DFT results

In3GaN2As2 (Cm)
functional: r²SCAN+SOC
cell volume V (16 atoms): 317.2 Å³
volume per atom: 19.83 Å³

ZnSbO2Cl (P21/m)
functional: r²SCAN+rVV10
cell volume V: 161.3 Å³
number of atoms in the cell: 10

NiAu3 (P4/mmm)
functional: HSE06
cell volume V: 62.93 Å³
number of atoms in the cell: 4

W4C3 (Cmmm)
functional: PBEsol
cell volume V: 155.1 Å³
number of atoms in the cell: 14

Co2AlP (P4/mmm)
functional: r2SCAN
cell volume V (8 atoms): 107.2 Å³

AgInS2 (R3m)
functional: PBEsol
cell volume V (hexagonal axes): 256.3 Å³
number of atoms in the cell: 12

SnV11S16 (P2/m)
functional: r2SCAN
cell volume V: 488.6 Å³
number of formula units Z: 1

MgHfZn (P4/nmm)
functional: PBEsol
cell volume V: 112.8 Å³
number of formula units Z: 2
volume per atom: 18.80 Å³

Ga3As2Sb (P3m1)
functional: r2SCAN
remark: doubtful: two programs disagree under PBEsol
cell volume V: 148.9 Å³
number of formula units Z: 1

KTlSe (P4/nmm)
functional: r2SCAN
cell volume V (Z = 2): 199.0 Å³
volume per atom: 33.17 Å³

CoPdPt (Imm2)
functional: PBEsol
cell volume V (Z = 2): 81.21 Å³

PtAl (C2/m)
functional: r²SCAN+rVV10
cell volume V (8 atoms): 115.9 Å³

Be19CrO20 (P-4m2)
functional: r²SCAN+U
cell volume V (80 atoms): 563.2 Å³
volume per atom: 7.040 Å³

YAgGe (P-62m)
functional: PET-OMat-S (machine-learned potential)
cell volume V: 188.5 Å³
number of atoms in the cell: 9

YGa3 (Pm-3m)
functional: r2SCAN
cell volume V: 76.49 Å³
number of formula units Z: 1

NaAlSiS4 (I-4)
functional: SevenNet-l3i5 (machine-learned potential)
cell volume V (Z = 2): 338.6 Å³

Ge5Sn (P3m1)
functional: r2SCAN
cell volume V: 149.1 Å³
number of formula units Z: 1

Zr9Be8Si4Te3 (Cm)
functional: r2SCAN
cell volume V (48 atoms): 801.6 Å³
volume per atom: 16.70 Å³

EuAs2P8 (Cmc21)
functional: PBE+U
cell volume V: 1027 Å³
number of atoms in the cell: 44
volume per atom: 23.33 Å³

GeSiO4 (Cmmm)
functional: PET-OMat-S+D3(BJ) (machine-learned potential)
cell volume V: 104.6 Å³
number of atoms in the cell: 12

AgCuSe (Cmcm)
functional: r²SCAN+rVV10
cell volume V (Z = 4): 225.1 Å³
volume per atom: 18.76 Å³

BaRhAsF (P4/nmm)
functional: r2SCAN
cell volume V (8 atoms): 165.2 Å³
volume per atom: 20.65 Å³

Fe6AlGe (P4/mmm)
functional: r2SCAN
cell volume V (8 atoms): 91.68 Å³

1T-TiTe2 (P-3m1)
functional: rev-vdW-DF2
cell volume V: 79.59 Å³
number of formula units Z: 1